According to r2SCAN, Ga₂ZnPt₂ in P4/mbm has a unit cell volume (10 atoms) of 156.2 Å³ and a volume per atom of 15.62 Å³.
At the r2SCAN level, LiSb₃O₄I₂ in P1 shows a unit-cell volume (10 atoms) of 212.6 Å³.
According to MACE-MPA-0 (machine-learned potential), PbBaO₂ in P4/mmm has a unit-cell volume of 80.20 Å³ and a number of formula units Z of 1.
According to r2SCANh, HgSr₂Ge in I4/mmm has a cell volume V of 237.5 Å³ and a number of formula units Z of 2.
At the PBEsol level, Ba₃PCl₃ in Pm3̄m shows a unit cell volume (Z = 1) of 251.9 Å³.
At the HISS level, SnGaZnSb₃ in Imm2 shows a conventional cell volume (Z = 2) of 363.1 Å³.
According to LDA, SnAlSr in P6₃mc has a unit cell volume of 164.2 Å³ and a number of formula units Z of 2.
According to PBE, Zr₅CN₄ in I4/m has a cell volume V (Z = 2) of 246.2 Å³.
According to MACE-MPA-0 (machine-learned potential), Sr₄SbAsBr₂ in P2₁/m has a unit cell volume (16 atoms) of 577.0 Å³.
At the HSE12 level, Cu₂As in Fm3̄m shows a cell volume V (Z = 4) of 185.0 Å³.
According to PBEsol, Sc₂YLaO₆ in P4/mmm has a unit cell volume of 127.5 Å³ and a number of atoms in the cell of 10.
At the r2SCAN level, CuSrAsF₇ in P1̄ shows a unit cell volume of 287.4 Å³ and a number of formula units Z of 2.
At the PBEsol level, Zr₂HfGeO₈ in I4̄ shows a unit cell volume (Z = 2) of 259.0 Å³.
According to r2SCAN, UCo₂N₂ in P3̄m1 has a volume of the conventional unit cell (5 atoms) of 57.50 Å³.
At the WC level, GaAlAsP in Pmc21 shows a volume of the unit cell of 175.2 Å³ and a number of formula units Z of 2.
At the r2SCAN+rVV10 level, PdCdCl₆ in R3 shows a unit-cell volume (hexagonal axes, 24 atoms) of 583.4 Å³.